Computed values

formula; space group; case; method; remark; result
La2Hf2O7; Cmc2_1; negative charge carriers (e⁻); r²SCAN + spin-orbit coupling; -; "Seebeck coefficient at 600 K (doping 1e+18 per cm³) -668 μV/K; Seebeck coefficient at 600 K (doping 1e+19 per cm³) -470 μV/K; Seebeck coefficient at 600 K (doping 1e+20 per cm³) -272 μV/K; Seebeck coefficient at 600 K (doping 1e+21 per cm³) -79 μV/K"
Sb3Tc on amorphous Al2O3; -; -; r²SCAN with HSE06 band edges; "a learned potential made the glass; doubtful"; hole barrier 3.678 eV
Ag2CdGeS4; I-42m; -; r2SCAN; signs depend on the cell's orientation; "Pockels coefficient (r41) 3.31 pm/V; Pockels coefficient (r63) 2.66 pm/V"
Rb2MgGeTe4; I-42m; -0.8% biaxial strain in the (100) plane; PBEsol; without LO-TO splitting; highest zone-center phonon frequency 264 cm⁻¹
Sn3Ge2C; I-4m2; +1% uniaxial strain along [001]; PET-OMAD-S (machine-learned potential); without LO-TO splitting; highest zone-center phonon frequency 456 cm⁻¹
C15H11ClO2; P-1; -; r²SCAN+rVV10 shifted to the HSE06 gap; -; "refractive index at 589 nm (nearly perpendicular to the ac plane) 1.62; refractive index at 589 nm (at 12° from a) 1.94; refractive index at 589 nm (at 17° from c) 2.09"
CdMn2TiO6; R3; on the lattice of CdMn2SnO6; HSE06; -; computed band gap 2.22 eV
α-CaAlF5; C2/c; (10-2) surface plane, F-terminated, with CaAlF3 beneath, from the bulk band edges; HSE06; -; surface ionization energy 9.70 eV